Calculations on orthorhombic ZnGeN2 [Pna21] with r2SCAN+rVV10 yield a density of 6.12 g/cm³, an energy above competing phases of -235 meV/atom and a cohesive energy of 4.23 eV/atom. With r2SCAN meta-GGA, we obtain for La₃LuO₆ [#206] a density of 6.63 g/cm³, an energy above competing phases of 48 meV/atom and a cohesive energy of 7.00 eV/atom. Calculations on CaO₁₀P₂W₂ [#70] with r2SCAN+U yield a density of 5.81 g/cm³. Calculations on Co₄FeGa₈Ru [#123] with r2SCAN meta-GGA (remark: doubtful) yield a density of 8.374 g/cm³, a mean distance to the nearest neighbour of 2.464 Å, a lattice constant a of 5.714 Å, a lattice constant c of 5.772 Å, a mean distance from Fe to its 8 nearest neighbours of 2.450 Å and a mean distance from Ru to its 8 nearest neighbours of 2.516 Å. With HSEsol, we obtain for Cd₈Cu₁₆PbSi₇Te₃₂ [#111] a density of 6.02 g/cm³ and an energy above competing phases of 10 meV/atom. With r2SCAN+rVV10, we obtain for a-Sb₃₈Se₃₃Te₂₉ (remark: a learned potential made the glass) a density of 5.559 g/cm³, a Young's modulus of 20.183 GPa, a mean bond length of 2.762 Å and a formation energy of -0.104 eV/atom. Calculations on Mg5HgS4Te2 [P3m1] with HSE06 hybrid DFT yield a density of 3.679 g/cm³, a mean distance to the nearest neighbour of 2.533 Å, a lattice constant a of 4.226 Å, a lattice constant c of 20.59 Å and a mean distance from the Hg site to its 4 nearest neighbours of 2.578 Å. With r2SCAN meta-GGA, we obtain for AgScSe₂ [#164] a density of 5.92 g/cm³, an energy above competing phases of 0 meV/atom and a cohesive energy of 4.27 eV/atom. In the lab, AgScSe2 (orthorhombic, AgErSe2 type, P212121) shows a density of 5.33 g/cm³ (X-ray density).